DFT results

Crystal  Space group  Method  Remark  Result
CsKCoO3  Ama2  r²SCAN+U  -  conventional cell volume 480.0 Å³; number of formula units Z 4
simple cubic bismuth  Pm$\bar{3}$m  LDA  -  unit-cell volume 32.82 Å³; number of atoms in the cell 1; volume per atom 32.82 Å³
PbSnSeTe  P4/mmm  PBE  -  conventional cell volume (4 atoms) 126.5 Å³
Al$_{3}$InAs$_{3}$Sb  Cm  r²SCAN  -  volume of the conventional unit cell 410.7 Å³; number of formula units Z 2; volume per atom 25.67 Å³
Al$_{4}$Ni$_{3}$Fe  P4/mmm  SOGGA  -  conventional cell volume 92.78 Å³; number of atoms in the cell 8
IrRh$_{2}$Sc$_{3}$  P$\bar{3}$m1  r²SCAN  -  volume of the unit cell (Z = 1) 99.30 Å³; volume per atom 16.55 Å³
TiO2-II  Pbcn  vdW-DF  -  volume of the conventional unit cell (Z = 4) 129.7 Å³
InZnLuY  I$\bar{4}$m2  HSE06  -  unit cell volume (Z = 2) 193.4 Å³
magnesium metagermanate ilmenite  -  MACE-MPA-0+D3(BJ) (machine-learned potential)  -  volume of the conventional unit cell (hexagonal axes) 295.9 Å³; number of atoms in the cell 30; volume per atom 9.862 Å³
Sn$_{3}$Ge$_{3}$Se$_{2}$S$_{2}$Te$_{2}$  Cm  PBEsol  -  unit cell volume 588.6 Å³; number of formula units Z 2
Mg$_{2}$LiCsO$_{3}$  Ama2  r²SCAN  -  conventional cell volume 405.4 Å³; number of formula units Z 4
BeZnTe$_{2}$  P$\bar{4}$m2  r²SCAN  -  unit cell volume 102.3 Å³; number of formula units Z 1; volume per atom 25.57 Å³
Bi$_{4}$Na$_{11}$  Pm$\bar{3}$m  r²SCAN  -  unit cell volume 436.5 Å³; number of formula units Z 1
BiTaK$_{2}$O$_{6}$  Fm$\bar{3}$m  MACE-MPA-0 (machine-learned potential)  -  unit cell volume (Z = 4) 573.8 Å³
GaB$_{2}$P$_{2}$Sb  P3m1  PET-MAD-S 1.6 (machine-learned potential)  -  volume of the unit cell (Z = 1) 98.74 Å³
Ti6AuAs2  P-62m  PBEsol  -  unit cell volume 145.2 Å³; number of atoms in the cell 9
LuOBr  P4/nmm  r²SCAN+D4  -  conventional cell volume 118.5 Å³; number of formula units Z 2
Sc$_{2}$TlRbTe$_{4}$  P$\bar{6}$m2  HSEsol  -  cell volume (Z = 1) 253.5 Å³; volume per atom 31.69 Å³
InLi$_{2}$BS$_{4}$  I$\bar{4}$  r²SCAN  -  unit cell volume (16 atoms) 301.2 Å³
YCe  R$\bar{3}$m  PBE  -  volume of the conventional unit cell (hexagonal axes, Z = 3) 185.1 Å³; volume per atom 30.85 Å³
GaB5N3P3  Amm2  r²SCAN+D3(BJ)  -  cell volume V 355.0 Å³; number of atoms in the cell 24; volume per atom 14.79 Å³
InCd$_{2}$CuS$_{4}$  I$\bar{4}$2m  r²SCAN  -  unit-cell volume 371.5 Å³; number of atoms in the cell 16
CdSe  P3121  PBEsol  doubtful: the cell may not be fully relaxed  cell volume V 150.1 Å³; number of atoms in the cell 6
Mo$_{2}$TiC$_{3}$  P6$_{3}$/mmc  r²SCAN  -  conventional cell volume (Z = 2) 121.9 Å³
rock salt potassium bromide  -  HSE06  -  conventional cell volume (Z = 4) 296.0 Å³
Ag3Mg2BiO6  C2/m  r²SCAN-L  -  unit cell volume 327.8 Å³; number of atoms in the cell 24
Nb$_{2}$ScYO$_{8}$  P2  PBEsol  -  cell volume V (Z = 1) 138.7 Å³; volume per atom 11.56 Å³
chromium antimonate (CrSbO$_{4}$)  I4$_{1}$md  r²SCAN  -  volume of the conventional unit cell 259.9 Å³; number of atoms in the cell 24
GaInHf$_{6}$N  P3m1  PET-OMat-S (machine-learned potential)  -  cell volume V (9 atoms) 170.5 Å³; volume per atom 18.94 Å³
AlV$_{2}$  I4/mmm  r²SCAN  -  cell volume 84.10 Å³; number of formula units Z 2; volume per atom 14.02 Å³
Cd2ZnSe3  Cm  Stillinger-Weber (force field)  -  unit cell volume 310.7 Å³; number of atoms in the cell 12; volume per atom 25.90 Å³
MnNb2MoN2  P4mm  r²SCAN  -  cell volume 70.98 Å³; number of formula units Z 1; volume per atom 11.83 Å³